First-principles data

According to r²SCAN+rVV10, Li₂C₂N₈·2H₂O (space group P-1, No. 2) has a conduction-band effective mass of 6.60 m_0.

At the r²SCAN+rVV10 level, BaMgCdAs₂ (space group P3m1, No. 156) shows a conduction-band effective mass of 0.13 m_0.

At the r2SCAN level, TiFeNi₁₄ (space group P4/mmm, No. 123) shows an avg. Bader charge (Ti) of 1.43 e, an avg. Bader charge (Fe) of 0.56 e and an avg. Bader charge (Ni) of -0.14 e.

At the r²SCAN+rVV10 level, Ba₂La₂Sb₂O (space group I4/mmm, No. 139) shows a DOS at E_F with SOC of 0.68 per eV per atom.

According to GFN1-xTB (tight binding), SnPb₄Se₅ (space group R-3m, No. 166) (-2.4% [1-100] uniaxial strain) has an average volume per atom of 25.1 Å^3/atom.

At the r²SCAN+U level, Ca2CoWO6 (space group R3) shows an elastic tensor component C11 of 264 GPa, an elastic tensor component C12 of 134 GPa, an elastic tensor component C13 of 87.2 GPa, an elastic tensor component C33 of 143 GPa, an elastic tensor component C44 of 58.2 GPa and an elastic tensor component C14 of 4.9 GPa.

At the r2SCAN level, La₃CrWO₆S₃ (space group P6₃/m, No. 176) shows a 5d orbital population per W atom (occupied states) of 3.0, a centroid of the occupied W 5d PDOS (E_VBM = 0) of -5.59 eV, a 2p orbital population per O atom (occupied states) of 4.8, a centroid of the occupied O 2p PDOS (E_VBM = 0) of -3.49 eV, a 3p orbital population per S atom (occupied states) of 4.6 and a centroid of the occupied S 3p PDOS (E_VBM = 0) of -2.36 eV.

At the r²SCAN+U level, Sr3NiIr2O9 (space group P-3m1) shows a total magnetic moment per atom of 0.40 μB/atom.

At the HSE06 level, a N substitutional on O (N_O) in Au₂(SeO₃)₂(SeO₄) (space group Cmc2₁, No. 36) (on the 8b lattice site at 0.17, 0.28, 0.54) (remark: further charges may be stable) shows a transition level ε(+1/0) measured from the VBM of 1.72 eV and a transition level ε(+1/0) measured down from the CBM of 0.95 eV.

According to r2SCAN, WMn₃B₄ (space group Pm, No. 6) has a largest local moment of 2.54 μB, a saturation magnetic polarisation J_s of 1.15 T, a magnitude of the spin polarisation of the Fermi-level density of states of 9 % and an energy gain of the FM state over the most stable alternative spin configuration of 75 meV per magnetic atom.

According to r2SCAN, Ag₂MgSiS₄ (space group I-4, No. 82) has an ε(0) of 7.7.

At the r2SCAN level, Sr₂Pt₃Ge (space group R-3m, No. 166) shows an average Bader volume per Sr atom of 16.7 Å^3, an average Bader volume per Pt atom of 23.0 Å^3 and an average Bader volume per Ge atom of 17.6 Å^3.